With phonons at Γ and the response to a field (r2SCAN), we obtain for AuAgGeSe3 in Cc (temperature: 600, bands: hse06, carriers: electrons, doping: 19) an AMSET input static dielectric constant ε0 of 10.4 and an effective POP energy of 16 meV.

Calculations on a Zn-site vacancy (V_Zn) in ZnMg5O6 in C2/m (at the allowed chemical potentials that minimize its formation energy) with r2SCAN with HSE06 band edges (remark: further charges may be stable) yield an E_f(q = +2, EF = E_VBM) of 4.68 eV, an E_f(q = -1, EF = E_VBM) of 4.64 eV and an E_f(q = -2, EF = E_VBM) of 6.12 eV.

Calculations on Al2ZnSc3 in P4/mmm (under biaxial strain of +3% in the (110) plane) with DFT-HSE06 (remark: without LO-TO splitting) yield a top zone-centre optical mode of 274 cm^-1.

Calculations on Ba2Al2Ge3 in C2/m with DFT-r2SCAN yield an elastic stiffness constant C46 of -5.0 GPa.

Calculations on ML PtSe2 on an As(0001) electrode with r2SCAN+rVV10 yield an unrelaxed W_sep of 0.346 J/m2, an equilibrium interlayer distance deq of 2.824 angstrom, a contact work function of 4.292 eV and a vacuum level change (sheet-covered minus bare surface) of 0.224 eV.

Experimentally, PbO2 (P42/mnm) has a cohesive energy of 232 kcal/mol. Experimentally, PbO2 (tetragonal, P42/mnm) has a formation enthalpy of -277.4 kJ/mol (298 K). Experimentally, PbO2 (β, P42/mnm) has a density of 9.375 g/cm³ (single crystal). Calculations on lead dioxide in I4/m with DFT-r2SCAN yield an energy above the convex hull of 76 meV per atom, an atomisation energy per atom of 3.72 eV atom⁻¹, a volumetric mass density of 7.49 g cm⁻³ and a formation energy with SOC of -0.804 eV atom⁻¹.

Calculations on the TaIr–6H-SiC(0001) interface with r2SCAN with HSE06 band edges (remark: this method failed its lab check) yield an n-type Schottky barrier height of 0.84 eV and a p-type Schottky barrier height of 2.07 eV.

With r2SCAN+D3(BJ), we obtain for HfAs2O6F2 in P-3m1 a formation energy per atom of -2.23 eV atom⁻¹.